With GGA-PBEsol, we obtain for the (10-10) face of Ca₂MgS₃ (space group P-3m1) (10.1 Å slab) a surface electron affinity χ of 3.5 eV.
Calculations on a hydrogen interstitial in AgCu₂PS₄ (space group I-42m) with DD-RSH-CAM yield a transition level ε(+1/-1) measured from the VBM of 1.57 eV and a transition level ε(+1/-1) measured down from the CBM of 1.37 eV.
With r2SCAN+rVV10, we obtain for HgBeTe₂ (space group Pna2₁) an E_above_hull of 14 meV atom⁻¹, a crystal binding energy relative to isolated atoms of 2.71 eV/atom, a theoretical density of 6.97 g/cm^3 and an energy of formation including the spin-orbit interaction of -0.300 eV/atom.
With GGA-PBEsol, we obtain for Rb₃Ti₃O(PO₄)₃(P₂O₇) (space group Pca2₁) a mean atomic volume of 14 Å3/atom.
With r2SCAN+rVV10, we obtain for NaOH·4H2O (space group P212121) a single-crystal elastic constant C44 of 5.7 GPa, a single-crystal elastic constant C55 of 15.3 GPa and a single-crystal elastic constant C66 of 2.3 GPa.
With HSE06, we obtain for C12H17BrO2 (space group P-1) a calculated minimum direct energy gap of 4.43 eV and a calculated E_g^SOC of 4.43 eV.
With r²SCAN, we obtain for Co₂PtIr₂Al₃ (space group Pmm2) (cell parameters taken from Co₂PtNi₂Al₃) a calculated E_gap of 0.0 eV.
With r2SCAN+rVV10, we obtain for Tl2LaPmS4 (space group P2/m) (remark: 4f levels left out) an E_above_hull of 7 meV atom⁻¹, a theoretical density of 6.08 g/cm^3 and an energy of formation including the spin-orbit interaction of -1.680 eV/atom.
With r²SCAN, we obtain for TaO2 (space group I41/a) a √⟨u²⟩ per Cartesian component for Ta at 298 K of 0.054 Å and a √⟨u²⟩ per Cartesian component for O at 298 K of 0.076 Å.
Calculations on LiBaBS₃ (space group P2₁/c) (T = 300 K) with r²SCAN yield a third-order anharmonic force in classically sampled thermal configurations as a percent of the harmonic force of 19, a 4ph percentage of the scattering rate of heat-carrying modes of 19 and a percentage contribution of tunneling to thermal conductivity of 26.
Calculations on Ba₂CaF₈ (space group C2/m) with r²SCAN yield a theoretical density of 4.29 g/cm^3.
Calculations on Cs₂PdC₂ (space group P-3m1) (T = 300 K) with r²SCAN yield a median phonon mean free path for heat conduction of 15 nm, a v_median of heat-carrying phonons of 6.6 km s⁻¹ and a median relaxation time τ of the heat carriers of 2.6 ps.
With r²SCAN, we obtain for WPd₂Cu (space group P4/mmm) a tungsten electric field gradient (V_zz) of 2.89 ×10²¹ V/m², a W-site field-gradient asymmetry parameter of 0.00, a palladium electric field gradient (V_zz) of 0.09 ×10²¹ V/m², a Pd-site field-gradient asymmetry parameter of 0.00, a Pd quadrupolar coupling constant C_Q (absolute value) of 1.46 MHz and a highest nuclear quadrupole resonance frequency of palladium of 0.438 MHz.
With r²SCAN, we obtain for a disordered solid solution of Hf₂Si₀.₂₅Ga₀.₇₅ (space group I4/mcm) a mean atomic volume of 19 Å3/atom.
With r²SCAN, we obtain for NaCl-type scandium monoselenide an E_form of -1.8 eV/atom.
Calculations on ordered MgSe₀.₇₅S₀.₂₅ (space group Pmn2₁) with HSE06 yield a calculated minimum direct energy gap of 3.87 eV and a calculated E_g^SOC of 3.78 eV.